monoclinic GaCuTeSe in Cc, no. 9
functional: GW (G0W0 from r²SCAN)
quasiparticle weight at valence top: 0.72
quasiparticle weight at conduction bottom: 0.77